Simulation summary

formula; space group; theory; result
orthorhombic NiGe; -; DFT (PBE); "unit cell volume 109.8 Å³; number of formula units Z 4"
WAlB4; Immm; DFT (r2SCAN); unit cell volume (Z = 2) 102.7 Å³